DFT-r2SCAN predicts that Mo-Si amorphous alloy (37 at.% Si, balance Mo) (remark: a learned potential made the glass) has a Kubo-Greenwood resistivity at 300 K of 166 μΩ cm.